First-principles data

Compound; Symmetry; Functional; Remark; Magnetic moment per formula unit [μB]
ScCo6Ga5; Cmmm; r²SCAN; -; 0.00
KBa8Cu3As7O32S; No. 1; r2SCAN+U; the magnetic order is undecided; 1.00
TlScZr2S6; P63/mcm; r2SCAN+rVV10; -; 0.00
Fe2O3 (ferric oxide); No. 206; LDA; other calculations of this phase find no net moment; 4.84
Ni7Fe3Gd2; No. 65; r²SCAN; -; 3.14
α-CoV2O6; C2/m; r2SCAN+U; -; 0.00
GaHf4Si; No. 124; r²SCAN; -; 0.00
PdMnLiF6; No. 102; r²SCAN; -; 0.00
NbTaV2O8; No. 12; PBEsol; another spin order may be lower; 3.88
RhCaO3; No. 63; PBEsol; -; 0.96
Ir4FeSr2Ge3; No. 115; r²SCAN; another spin order may be lower; 3.73
LiMo2O4; C2/m; r2SCAN+rVV10; -; 0.00
Sn2GaTi6; No. 189; r²SCAN; -; 0.00
V2SbS4Cl3; No. 143; r²SCAN; the magnetic order is undecided; 2.0
Cu5Ba6O15; No. 155; PBEsol; another spin order may be lower; 7.00
Sc3SbTe3; No. 221; r²SCAN; -; 0.00